Compound	Symmetry	Theory	Result
orthorhombic intermetallic Pr2NiSn6	Cmmm	DFT-r2SCAN	volume of the unit cell 464.8 Å³; number of formula units Z 2
orthorhombic SrCaZr2O6 (strontium calcium zirconium oxide)	Cmmm	DFT-r2SCAN	volume of the unit cell 271.8 Å³; number of formula units Z 2; volume per atom 13.59 Å³
tetragonal BeMgSn2As4 (beryllium magnesium tin arsenide)	I-42m	PBE0	volume of the unit cell (16 atoms) 392.6 Å³
trigonal Sc9C2Bi3	P-3m1	DFT-r2SCAN	volume of the unit cell 285.2 Å³; number of formula units Z 1; volume per atom 20.37 Å³
hexagonal scandium monosulfide	P63/mmc	PET-OMAD-S (machine-learned potential)	volume of the unit cell 69.47 Å³; number of atoms in the cell 4; volume per atom 17.37 Å³
Ba2MnCu2	P3m1	r2SCAN+rVV10	volume of the unit cell (5 atoms) 151.9 Å³; volume per atom 30.39 Å³
Rb2CrSi3O9	P1	PBE+U	volume of the unit cell 458.7 Å³; number of atoms in the cell 30; volume per atom 15.29 Å³
monoclinic ordered InBr0.5Cl0.5	Pm	TPSSh	volume of the unit cell 123.9 Å³; number of atoms in the cell 4
Ho2Co15Ni2	R-3m	DFT-r2SCAN	volume of the unit cell (hexagonal axes, 57 atoms) 710.8 Å³
tetragonal BaZnSbF	P4/nmm	DFT-r2SCAN	volume of the unit cell 193.6 Å³; number of formula units Z 2
orthorhombic LaReSi2 (lanthanum rhenium silicide)	Cmcm	DFT-HSE06	volume of the unit cell 309.4 Å³; number of atoms in the cell 16; volume per atom 19.34 Å³
tetragonal CaNdNiO4 (calcium neodymium nickel oxide)	I4mm	DFT-r2SCAN	volume of the unit cell (14 atoms) 167.6 Å³
hexagonal gadolinium oxide	-	PET-OMat-S (machine-learned potential)	volume of the unit cell 72.36 Å³; number of atoms in the cell 5
tetragonal Sr4Bi2Se (strontium bismuth selenide)	I4/mmm	MACE-MPA-0 (machine-learned potential)	volume of the unit cell 569.2 Å³; number of atoms in the cell 14
PbCdSnTe3	Imm2	DFT-PBEsol	volume of the unit cell (12 atoms) 365.3 Å³
orthorhombic intermetallic Zr2Pd2Au	Cmcm	DFT-r2SCAN	volume of the unit cell 366.4 Å³; number of formula units Z 4
CdSbGaS4	I-4	PET-OMAD-S (machine-learned potential)	volume of the unit cell (14 atoms) 345.9 Å³
orthorhombic CuMnS2 (copper manganese sulfide)	Pna21	DFT-r2SCAN	volume of the unit cell 303.8 Å³; number of atoms in the cell 16; volume per atom 18.99 Å³
Ag4SiCO6	Pm	SCAN	volume of the unit cell 149.1 Å³; number of atoms in the cell 12
GdIn6GaSe20	P21	r2SCAN+rVV10	volume of the unit cell (56 atoms) 1577 Å³
tetragonal intermetallic NiIr7	I4/mmm	DFT-r2SCAN	volume of the unit cell 221.3 Å³; number of formula units Z 2
defect chalcopyrite zinc indium selenide	-	PET-MAD-S 1.6+D3(BJ) (machine-learned potential)	volume of the unit cell (14 atoms) 374.4 Å³
monoclinic KBaAuS2 (potassium barium gold sulfide)	P2/c	r2SCAN+rVV10	volume of the unit cell 293.2 Å³; number of formula units Z 2
monoclinic intermetallic Cu5Al	C2/m	DFT-PBE	volume of the unit cell 149.3 Å³; number of atoms in the cell 12
trigonal Sn5C3Ge2	P3m1	WC	volume of the unit cell 206.7 Å³; number of formula units Z 1; volume per atom 20.67 Å³
cubic intermetallic VFeCoZn	F-43m	DFT-PBEsol	volume of the unit cell 178.3 Å³; number of formula units Z 4; volume per atom 11.14 Å³
hexagonal Zr6SiP2	P-62m	BEEF-vdW	volume of the unit cell (9 atoms) 171.7 Å³
orthorhombic SrCaHf2O6 (strontium calcium hafnium oxide)	Cmcm	DFT-r2SCAN	volume of the unit cell 529.2 Å³; number of formula units Z 4; volume per atom 13.23 Å³
rhombohedral Fe3PtSi4 (iron platinum silicide)	R3	DFT-HSE06	volume of the unit cell (hexagonal axes, 24 atoms) 278.9 Å³
Y3Ni2AgAl3	P-62m	SevenNet-0 (machine-learned potential)	volume of the unit cell (9 atoms) 173.2 Å³
face-centered cubic niobium	-	GFN1-xTB (tight binding)	volume of the unit cell (4 atoms) 76.95 Å³
orthorhombic BaPdSb (barium palladium antimonide)	Pnma	DFT-r2SCAN	volume of the unit cell 325.8 Å³; number of formula units Z 4; volume per atom 27.15 Å³